Computed values

formula; space group; method; result
PdPtCuZn; F-43m; r2SCAN; "electrons per atom (filled shells, Zn 3d) 10; band centre from the Fermi level (filled shells, Zn 3d) -7.23 eV"
Mn2FeTa6O18; C2/m; r2SCAN+U; "electrons per atom (filled shells, O 2p) 5.0; band centre from the valence band top (filled shells, O 2p) -3.98 eV"
C16H14ClNO4; P-1; r2SCAN+rVV10; "electrons per atom (filled shells, C 2p) 2.7; band centre from the valence band top (filled shells, C 2p) -4.57 eV; electrons per atom (filled shells, H 1s) 0.7; band centre from the valence band top (filled shells, H 1s) -4.55 eV; electrons per atom (filled shells, O 2p) 4.6; band centre from the valence band top (filled shells, O 2p) -2.95 eV"
MgCo4B4; Cmme; r2SCAN; "electrons per atom (filled shells, Co 3d) 7.9; band centre from the Fermi level (filled shells, Co 3d) -2.54 eV; electrons per atom (filled shells, B 2p) 2.7; band centre from the Fermi level (filled shells, B 2p) -4.81 eV"
LaIrAl11; C2/m; r2SCAN; "electrons per atom (filled shells, Al 3p) 2.1; band centre from the Fermi level (filled shells, Al 3p) -4.35 eV"
Ta3WMo8; Immm; r2SCAN; "electrons per atom (filled shells, Ta 5d) 3.9; band centre from the Fermi level (filled shells, Ta 5d) -2.53 eV; electrons per atom (filled shells, W 5d) 4.8; band centre from the Fermi level (filled shells, W 5d) -2.81 eV; electrons per atom (filled shells, Mo 4d) 5.2; band centre from the Fermi level (filled shells, Mo 4d) -2.61 eV"
C12H12NaO12Tb; C2221; r2SCAN+rVV10; "electrons per atom (filled shells, Tb 5d) 1.2; band centre from the valence band top (filled shells, Tb 5d) -4.14 eV; electrons per atom (filled shells, H 1s) 0.5; band centre from the valence band top (filled shells, H 1s) -5.89 eV; electrons per atom (filled shells, C 2p) 2.4; band centre from the valence band top (filled shells, C 2p) -4.95 eV"
Cs3AuHCl; P21/m; r2SCAN+rVV10; "electrons per atom (filled shells, Cl 3p) 5.8; band centre from the valence band top (filled shells, Cl 3p) -2.72 eV"
Zr4Rh3Au; Imm2; r2SCAN; "electrons per atom (filled shells, Zr 4d) 2.9; band centre from the Fermi level (filled shells, Zr 4d) -2.38 eV; electrons per atom (filled shells, Rh 4d) 8.3; band centre from the Fermi level (filled shells, Rh 4d) -2.93 eV; electrons per atom (filled shells, Au 5d) 9.5; band centre from the Fermi level (filled shells, Au 5d) -5.63 eV"
YScIr; P-62m; r2SCAN; "electrons per atom (filled shells, Y 4d) 2.0; band centre from the Fermi level (filled shells, Y 4d) -2.28 eV; electrons per atom (filled shells, Sc 3d) 1.8; band centre from the Fermi level (filled shells, Sc 3d) -2.06 eV; electrons per atom (filled shells, Ir 5d) 8.2; band centre from the Fermi level (filled shells, Ir 5d) -2.76 eV"
Rh8Pt2Sn; C2/m; r2SCAN; "electrons per atom (filled shells, Sn 5p) 2.6; band centre from the Fermi level (filled shells, Sn 5p) -4.53 eV"
C10H13N3O6; P1; r2SCAN+rVV10; "electrons per atom (filled shells, N 2p) 3.7; band centre from the valence band top (filled shells, N 2p) -6.57 eV"